When CuInHfSe3 [No. 11] is calculated with r²SCAN, the conduction-band effective mass is 0.70 m_e.
When Cs3SO4H [No. 215] is calculated with GGA-PBEsol, the conduction-band effective mass is 0.52 m_e.
We ran PBEsol+D3(BJ) on BaGa2B2O7 [No. 155] and found that its conduction-band effective mass is 0.58 m_e.
We ran r2SCAN+rVV10 on C10H10Cl2HgN6O2 [No. 2] and found that its conduction-band effective mass is 10.00 m_e.
When C16H14CdN4O2Se2 [No. 14] is calculated with r2SCAN+rVV10, the conduction-band effective mass is 2.80 m_e.
When KTl2UI6 [No. 146] is calculated with r2SCAN+U, the conduction-band effective mass is 2.80 m_e.
We ran r2SCAN+U+rVV10 on KMnBr4 [P-1] and found that its conduction-band effective mass is 1.30 m_e.
When RbAlBiH [No. 156] is calculated with HSEsol, the conduction-band effective mass is 0.08 m_e.
We ran r2SCAN+rVV10 on Ca3Bi2Te6 [No. 166] and found that its conduction-band effective mass is 0.49 m_e.
When EuICl [No. 62] is calculated with r2SCAN+rVV10, the conduction-band effective mass is 0.51 m_e.
We ran r2SCAN+rVV10 on C14H18Cl2N2O2Pd [No. 14] and found that its conduction-band effective mass is 5.20 m_e.
When Mg6SSe5 [P31m] is calculated with PBEsol+D3(BJ), the conduction-band effective mass is 0.20 m_e.
We ran rVV10 on Ge6H18F2N2Pd [No. 12] and found that its conduction-band effective mass is 1.01 m_e.
When In2Al4AsP3Sb2 [No. 5] is calculated with TPSS, the conduction-band effective mass is 0.13 m_e.
When KNa2SbBr6 [No. 146] is calculated with r2SCAN+rVV10, the conduction-band effective mass is 5.10 m_e.
When AgNbO3 [No. 63] is calculated with r²SCAN, the conduction-band effective mass is 0.46 m_e.
When SrGaNbO5 [No. 15] is calculated with r²SCAN, the conduction-band effective mass is 1.10 m_e.
When CsRb4I5 [R-3m] is calculated with r2SCAN+rVV10, the conduction-band effective mass is 0.35 m_e.
When K2TaCl6 [No. 225] is calculated with r2SCAN+rVV10, the conduction-band effective mass is 1.80 m_e.
We ran GGA-PBEsol on Cs2SnBrCl3I2 [Amm2] and found that its conduction-band effective mass is 0.36 m_e.
When C2H6Zn [P21/c] (at 4 GPa) is calculated with HSE12, the conduction-band effective mass is 0.86 m_e.
We ran r²SCAN on ordered AlP0.6As0.4 [No. 160] and found that its conduction-band effective mass is 0.32 m_e.
When PbFe2V2O8F2 [No. 12] is calculated with r2SCAN+U, the conduction-band effective mass is 9.20 m_e.
We ran r2SCAN+rVV10 on Cs4CePm3S8 [R-3m] and found that its conduction-band effective mass is 0.56 m_e.
When LiCd2GaS4 [No. 121] is calculated with vdW-DF-C09, the conduction-band effective mass is 0.20 m_e.
When Aurivillius-phase PbBi2Nb2O9 [No. 36] is calculated with r²SCAN, the conduction-band effective mass is 1.30 m_e.
We ran DFT-LDA on Ba2SOCl2 [C2] (on the lattice of Ca2SOCl2) and found that its conduction-band effective mass is 0.66 m_e.
When monoclinic TmO(OH) is calculated with r²SCAN, the conduction-band effective mass is 0.45 m_e.
When SnB2O3H2 [No. 157] is calculated with r2SCAN+rVV10, the conduction-band effective mass is 1.24 m_e.
When YCrTaO6 [No. 163] is calculated with r2SCAN+U, the conduction-band effective mass is 1.80 m_e.
When Cs4AgIBr2 [No. 10] is calculated with r2SCAN+rVV10, the conduction-band effective mass is 0.73 m_e.
When C6H14N2O2Si [No. 2] is calculated with r2SCAN+rVV10, the conduction-band effective mass is 2.30 m_e.